Calculated properties

When MnAu2Zn2 (space group C2/m, monoclinic) is calculated with r²SCAN, the energy above the convex hull is 22 meV/atom, the crystal binding energy relative to isolated atoms is 2.84 eV per atom, the density of states at the Fermi energy is 0.22 per eV per atom, the unrenormalized Sommerfeld coefficient γ_0 is 2.65 mJ/(mol K²), the ρ is 12.33 g/cm³ and the formation energy with SOC is -0.250 eV per atom. We ran r²SCAN on HfPdIn5 (space group P4/mmm) and found that its energy above the convex hull is 89 meV/atom, its crystal binding energy relative to isolated atoms is 3.46 eV per atom, its density of states at the Fermi energy is 0.35 per eV per atom, its unrenormalized Sommerfeld coefficient γ_0 is 5.67 mJ/(mol K²), its ρ is 9.23 g/cm³ and its formation energy with SOC is -0.257 eV per atom. When MnCoIr6 (space group P4/mmm, tetragonal) is calculated with r²SCAN, the energy above the convex hull is 35 meV/atom, the crystal binding energy relative to isolated atoms is 6.44 eV per atom, the density of states at the Fermi energy is 0.83 per eV per atom, the unrenormalized Sommerfeld coefficient γ_0 is 15.60 mJ/(mol K²), the ρ is 19.15 g/cm³ and the formation energy with SOC is -0.113 eV per atom. We ran r²SCAN on MgV2Ni9 (space group P4/mmm) and found that its energy above the convex hull is 9 meV/atom, its crystal binding energy relative to isolated atoms is 4.59 eV per atom, its density of states at the Fermi energy is 0.24 per eV per atom, its unrenormalized Sommerfeld coefficient γ_0 is 6.8 mJ/(mol K²) and its ρ is 8.16 g/cm³. We ran r²SCAN on BaPd2GaAl2 (space group Cmcm) and found that its energy above the convex hull is 66 meV/atom, its crystal binding energy relative to isolated atoms is 4.09 eV per atom, its density of states at the Fermi energy is 0.43 per eV per atom, its unrenormalized Sommerfeld coefficient γ_0 is 6.06 mJ/(mol K²) and its ρ is 6.49 g/cm³. We ran r²SCAN on SrZnGaGe2 (space group I-4m2, tetragonal) and found that its energy above the convex hull is 74 meV/atom, its crystal binding energy relative to isolated atoms is 3.12 eV per atom, its density of states at the Fermi energy is 0.24 per eV per atom, its unrenormalized Sommerfeld coefficient γ_0 is 2.90 mJ/(mol K²) and its ρ is 5.75 g/cm³. We ran r²SCAN on Zr3C2 (space group R-3m, rhombohedral) and found that its energy above the convex hull is 33 meV/atom, its crystal binding energy relative to isolated atoms is 7.31 eV per atom, its density of states at the Fermi energy is 0.42 per eV per atom, its unrenormalized Sommerfeld coefficient γ_0 is 5.00 mJ/(mol K²) and its ρ is 6.29 g/cm³. When FeZn2Al (space group I-4m2) is calculated with r²SCAN, the energy above the convex hull is 48 meV/atom, the crystal binding energy relative to isolated atoms is 2.87 eV per atom, the density of states at the Fermi energy is 0.27 per eV per atom, the unrenormalized Sommerfeld coefficient γ_0 is 2.56 mJ/(mol K²) and the ρ is 6.73 g/cm³. When Pd4Au3Ga (space group I4/mmm, tetragonal) is calculated with r²SCAN, the energy above the convex hull is 15 meV/atom, the crystal binding energy relative to isolated atoms is 3.98 eV per atom, the density of states at the Fermi energy is 0.16 per eV per atom, the unrenormalized Sommerfeld coefficient γ_0 is 3.04 mJ/(mol K²), the ρ is 14.3 g/cm³ and the formation energy with SOC is -0.298 eV per atom. When Sc2FeRu3 (space group R-3m) is calculated with r²SCAN, the energy above the convex hull is 24 meV/atom, the crystal binding energy relative to isolated atoms is 5.63 eV per atom, the density of states at the Fermi energy is 0.69 per eV per atom, the unrenormalized Sommerfeld coefficient γ_0 is 9.78 mJ/(mol K²) and the ρ is 7.87 g/cm³. We ran r2SCAN+rVV10 on BaAuSn2As (space group Cmcm) and found that its energy above the convex hull is 101 meV/atom, its crystal binding energy relative to isolated atoms is 3.77 eV per atom, its density of states at the Fermi energy is 0.29 per eV per atom, its unrenormalized Sommerfeld coefficient γ_0 is 3.40 mJ/(mol K²), its ρ is 7.57 g/cm³ and its formation energy with SOC is -0.564 eV per atom. We ran r²SCAN on LaRu2GeN (space group Cmcm, orthorhombic) and found that its energy above the convex hull is 16 meV/atom, its crystal binding energy relative to isolated atoms is 5.75 eV per atom, its density of states at the Fermi energy is 0.46 per eV per atom, its unrenormalized Sommerfeld coefficient γ_0 is 5.40 mJ/(mol K²) and its ρ is 8.72 g/cm³.